r²SCAN run on (130) BiCuSF2 surface (space group Cmcm), terminated by S over Bi finished: filled surface states above valence top = 0.20 eV, tensile surface stress averaged over directions = 0.2 N/m
r²SCAN run on (110) alpha-anhydrous magnesium sulfate surface, terminated by a half-occupied layer of Mg over O finished: filled surface states above valence top = 0.40 eV, empty surface states below conduction bottom = 0.14 eV, tensile surface stress averaged over directions = -1.7 N/m
r²SCAN run on (10-10) La3CrWO6S3 surface (space group P63/m), terminated by a half-occupied layer of Cr over S finished: filled surface states above valence top = 0.45 eV, empty surface states below conduction bottom = 0.40 eV, tensile surface stress averaged over directions = 1.8 N/m
r²SCAN run on (10-11) paraelectric barium aluminum oxide surface, terminated by a half-occupied layer of O over O and Al finished: filled surface states above valence top = 2.24 eV, empty surface states below conduction bottom = 0.64 eV, tensile surface stress averaged over directions = 0.3 N/m
r²SCAN run on (0001) SrRuTaO6 surface (space group P312), terminated by a half-occupied layer of Sr over 3 O finished: filled surface states above valence top = 0.23 eV, tensile surface stress averaged over directions = -1.1 N/m